Computed values

According to r2SCAN, Heusler Fe2VSi has a logarithmic derivative of the magnetic moment with respect to volume of 3.17 and a bulk modulus (K) of 207 GPa. According to r2SCAN, hexagonal MnRhGa (space group No. 194) has a logarithmic derivative of the magnetic moment with respect to volume of 0.42 and a bulk modulus (K) of 153 GPa. According to r2SCAN, MgTi2FeIr2Ga2 (space group P-4m2) has a logarithmic derivative of the magnetic moment with respect to volume of 1.38 and a bulk modulus (K) of 171 GPa. According to r2SCAN, rhombohedral Mg3RuO6 (space group No. 148) has a logarithmic derivative of the magnetic moment with respect to volume of 0.06 and a bulk modulus (K) of 144 GPa. At the r2SCAN+U level, monoclinic MnRhO4 (space group No. 14) shows a logarithmic derivative of the magnetic moment with respect to volume of 0.82 and a bulk modulus (K) of 230 GPa. At the r2SCAN level, CrRuAs (space group P-62m) shows a logarithmic derivative of the magnetic moment with respect to volume of 0.73 and a bulk modulus (K) of 174 GPa. At the r2SCAN level, orthorhombic Cu2MnS3 (space group No. 43) shows a logarithmic derivative of the magnetic moment with respect to volume of 0.98 and a bulk modulus (K) of 77.1 GPa. At the r2SCAN level, tetragonal MnGeOS (space group No. 129) shows a logarithmic derivative of the magnetic moment with respect to volume of 0.18 and a bulk modulus (K) of 55.0 GPa. At the r2SCAN+rVV10 level, monoclinic Sr3CaNi2 (space group No. 12) shows a logarithmic derivative of the magnetic moment with respect to volume of 0.32. At the r2SCAN level, Ti2V2Zn (space group I4/mmm) shows a logarithmic derivative of the magnetic moment with respect to volume of 6.02 and a bulk modulus (K) of 109 GPa. According to r2SCAN, tetragonal TiV4Mo3 (space group No. 123) has a logarithmic derivative of the magnetic moment with respect to volume of 9.03 and a bulk modulus (K) of 187 GPa. At the r2SCAN level, Zr5AlSn2 (space group I4/mcm) shows a logarithmic derivative of the magnetic moment with respect to volume of 19.1 and a bulk modulus (K) of 110 GPa. At the r2SCAN level, kagome FeSn shows a logarithmic derivative of the magnetic moment with respect to volume of 0.87 and a bulk modulus (K) of 93.3 GPa. At the r2SCAN level, cubic MnCu4In (space group No. 216) shows a logarithmic derivative of the magnetic moment with respect to volume of 0.27 and a bulk modulus (K) of 126 GPa. According to r2SCAN+rVV10, hexagonal La6GaSb2 (space group No. 189) has a logarithmic derivative of the magnetic moment with respect to volume of 0.77 and a bulk modulus (K) of 48.9 GPa. According to r2SCAN+rVV10, monoclinic CuSeF (space group No. 12) has a logarithmic derivative of the magnetic moment with respect to volume of 3.13 and a bulk modulus (K) of 36.9 GPa. According to r2SCAN, monoclinic Ag2AlCr2S6 (space group No. 12) has a logarithmic derivative of the magnetic moment with respect to volume of 0.52 and a bulk modulus (K) of 62.7 GPa. At the r2SCAN level, tetragonal Fe4Ni (space group No. 87) shows a logarithmic derivative of the magnetic moment with respect to volume of 0.45 and a bulk modulus (K) of 186 GPa. In the lab, Fe0.8Ni0.2 (alloy, ε (hcp), P63/mmc) shows a bulk modulus of 171.8 GPa (high-pressure phase, extrapolated to zero pressure, diamond-anvil XRD). According to r2SCAN, Mo3Cr3B4 (space group Amm2) has a logarithmic derivative of the magnetic moment with respect to volume of 7.74 and a bulk modulus (K) of 262 GPa. According to r2SCAN, ZrCr6P4 (space group P-6m2) has a logarithmic derivative of the magnetic moment with respect to volume of 2.21 and a bulk modulus (K) of 131 GPa. According to r2SCAN, Co2TiIn (space group Fm-3m) has a logarithmic derivative of the magnetic moment with respect to volume of 1.55 and a bulk modulus (K) of 148 GPa. According to r2SCAN, Mn4CoZnN2 (space group P-6m2) has a logarithmic derivative of the magnetic moment with respect to volume of 0.80 and a bulk modulus (K) of 124 GPa. According to r2SCAN, tetragonal ScCrRh4Al2 (space group No. 123) has a logarithmic derivative of the magnetic moment with respect to volume of 0.71 and a bulk modulus (K) of 191 GPa. At the r2SCAN level, orthorhombic CrFe2Ni6 (space group No. 69) shows a logarithmic derivative of the magnetic moment with respect to volume of 1.05 and a bulk modulus (K) of 188 GPa.